Computed values

[r2SCAN+U] NaVF3 (Imma, No. 74): largest atomic magnetic moment = 2.26 μB, J_s = 0.00 T, ferromagnetic stabilization energy relative to the lowest competing magnetic order = -7 meV per magnetic atom
[r2SCAN, with a whole hole] BeNF7 (Cmc2_1, No. 36), element: Be, hole: whole: first-inflection energy of the beryllium K absorption edge with a full 1s core hole = 118.4 eV, position of the lowest-energy peak in the beryllium K-edge X-ray absorption spectrum calculated with a full 1s core hole = 118.9 eV, X-ray absorption cross section at the first maximum of the beryllium K edge in the full-core-hole approximation = 18.74 Mb, energy of the strongest Be K-edge peak (full core hole) = 118.9 eV
[r2SCAN] BaSmFe2O5 (P4/mmm) (remark: 4f levels left out): theoretical band-gap energy = 0.57 eV
[r2SCAN] SnBi2 (R-3m, No. 166): V/N = 38.2 Å³ per atom